Ba3CaSi2 (Ibam) by r²SCAN → heat capacity at constant volume (50 K) 70.8 J/(mol K), heat capacity at constant volume (100 K) 114.0 J/(mol K), heat capacity at constant volume (200 K) 138.6 J/(mol K), heat capacity at constant volume (298 K) 144.6 J/(mol K), heat capacity at constant volume (600 K) 148.2 J/(mol K), heat capacity at constant volume (1000 K) 149.4 J/(mol K)
Mg$_{2}$TaMoO$_{6}$ (R3) by r2SCAN+U → heat capacity at constant volume (50 K) 18 J/(mol K), heat capacity at constant volume (100 K) 64 J/(mol K), heat capacity at constant volume (200 K) 144 J/(mol K), heat capacity at constant volume (298 K) 187 J/(mol K), heat capacity at constant volume (600 K) 230 J/(mol K), heat capacity at constant volume (1000 K) 242 J/(mol K)